Formula  Space group  Functional  Result
Na₂NiCoO₄  P2/m  r2SCAN  unit-cell volume 76.16 Å³; number of atoms in the cell 8
Ca₃Au₄Zn₂In₂  P3̄m1  r2SCAN  unit-cell volume (Z = 1) 252.3 Å³